film of Ag(111) on NaF(001) (rock salt type) by r2SCAN+rVV10 with HSE06 band edges → barrier height ΦBn 4.33 eV
Gd3OSF5 (space group Pm) by DFT-r2SCAN → m*_DOS (electrons) 49 m_e, effective density of states in the conduction band at room temperature 8.5e+21 per cm³, spacing of the two lowest conduction bands in the spin channel of the CBM 0.00 eV, effective mass of holes 2.3 m_e, valence band DOS mass 4.0 m_e, VB effective density of states at room temperature 2e+20 per cm³